Simulation summary

PW91 gives Sn2Ge3Si3 (Cm) a unit cell volume of 405.0 Å³, a number of atoms in the cell of 16 and a volume per atom of 25.31 Å³.
MACE-MPA-0 (machine-learned potential) predicts that Mg2La3ScZr2O2 (Fmmm) has a conventional cell volume (Z = 4) of 898.6 Å³.
Hartree-Fock predicts that Mg4STe3 (P3m1) has a cell volume V (8 atoms) of 259.2 Å³.
r2SCAN+rVV10 gives MgIn2Te4 (R-3m) a cell volume V (hexagonal axes) of 712.7 Å³ and a number of atoms in the cell of 21.
r²SCAN predicts that Heusler MnRu2Ga (Fm-3m) (remark: not the ground state) has a volume of the conventional unit cell of 211.8 Å³ and a number of atoms in the cell of 16.
PBEsol predicts that Ti6Li2ZnSn3 (C2/m) has a volume of the conventional unit cell (Z = 2) of 402.6 Å³ and a volume per atom of 16.77 Å³.
PBEsol predicts that orthorhombic SiS2 has a unit cell volume of 313.8 Å³, a number of formula units Z of 4 and a volume per atom of 26.15 Å³.
PBEsol gives Ti3Mn (Pm-3m) a volume of the conventional unit cell (Z = 1) of 60.78 Å³.
rev-vdW-DF2 gives Cd3Br4Cl2 (P-1) a unit-cell volume (Z = 1) of 250.7 Å³ and a volume per atom of 27.86 Å³.
PET-OMat-S (machine-learned potential) predicts that MnFeTi4O8 (F-43m) has a cell volume V (56 atoms) of 644.1 Å³.
vdW-DF-cx predicts that antiperovskite Y3TlC (Pm-3m) has a cell volume (5 atoms) of 116.1 Å³.
r²SCAN predicts that CaTc(BO3)2 (R-3) has a unit cell volume (hexagonal axes) of 321.9 Å³ and a number of atoms in the cell of 30.
PBE gives PdNi2 (Immm) a unit cell volume (6 atoms) of 74.97 Å³.
PBE gives AgBeP (P4/nmm) a unit cell volume (Z = 2) of 88.32 Å³.
optB88-vdW gives Cs4Pb2Cl4IBr3 (Amm2) a unit cell volume of 1130 Å³ and a number of formula units Z of 2.
r2SCAN+SOC predicts that Bi (Im-3m) has a conventional cell volume of 64.02 Å³ and a number of atoms in the cell of 2.
MACE-MPA-0 (machine-learned potential) gives Sr2HgB2O6 (R-3m) a unit cell volume (hexagonal axes) of 451.2 Å³ and a number of atoms in the cell of 33.
r2SCAN+rVV10 gives C14H10O10 (P-1) a unit cell volume of 295.8 Å³ and a number of atoms in the cell of 34.
PBEsol gives Ta2NbIrNi2 (I4mm) a unit cell volume (24 atoms) of 347.8 Å³.
SevenNet-0 (machine-learned potential) predicts that Ag2TaSbO6 (R-3) has a cell volume (hexagonal axes) of 373.1 Å³ and a number of atoms in the cell of 30.
r²SCAN gives 3C-AlN a cell volume of 83.28 Å³ and a number of atoms in the cell of 8.
HSE06 predicts that SrLaCu (Cmcm) has a unit cell volume of 429.9 Å³, a number of atoms in the cell of 12 and a volume per atom of 35.83 Å³.
r²SCAN predicts that fergusonite PrNbO4 has a cell volume of 329.0 Å³ and a number of formula units Z of 4.
mBEEF gives La2Ni4GeSb3 (P-4m2) a conventional cell volume (10 atoms) of 189.2 Å³.